1. Al3BP3As [Pmm2], -1.5% biaxial strain in the (001) plane: optB86b-vdW cell volume per atom 18.4 Å³/atom
2. Pt2AuIn [Pmmm]: DFT-r2SCAN absorption cross section per unit volume of a small sphere in water from 400 to 700 nm 18 μm²/μm³, absorption cross section per unit volume of a small sphere in water from 700 to 1350 nm 5.3 μm²/μm³
3. orthorhombic TaVO$_5$ (tantalum vanadium oxide) [Pnma]: DFT-r2SCAN V quadrupolar coupling constant C$_Q$ (absolute value) 1.02 MHz, max. NQR freq. (V) 0.214 MHz
4. orthorhombic PtCuAl intermetallic [Fdd2]: DFT-r2SCAN Cu–Al nearest-neighbor distance 2.57 Å, Pt–Al nearest-neighbor distance 2.58 Å
5. Eu2YbN2 [P-3m1]: r2SCAN+rVV10 energy above hull (E$_{hull}$) 0.0 meV/atom, cohesive energy 4.58 eV/atom, calculated density 8.62 g/cc, formation enthalpy with spin-orbit coupling -1.286 eV/atom
6. tetragonal Cu$_2$AlBSe$_4$ [I-4], Cu$_{\mathrm{Al}}$ defect: DFT-HSE06 E(1−/0) - E$_{VBM}$ 0.45 eV, E$_{CBM}$ - E(1−/0) 2.19 eV, E(2−/1−) - E$_{VBM}$ 1.19 eV, E$_{CBM}$ - E(2−/1−) 1.45 eV
7. orthorhombic Rb$_2$P$_3$ (rubidium phosphide) [Fmmm]: r2SCAN+rVV10 vibrational free energy at 50 K 32 meV/atom, vibrational free energy at 100 K 25 meV/atom, vibrational free energy at 200 K 1 meV/atom, vibrational free energy at 298 K -34 meV/atom, vibrational free energy at 600 K -182 meV/atom, vibrational free energy at 1000 K -438 meV/atom
8. cubic Rb$_2$AuRhF$_6$ (rubidium gold rhodium fluoride) [Fm-3m]: DFT-PBEsol calculated direct band gap 0.554 eV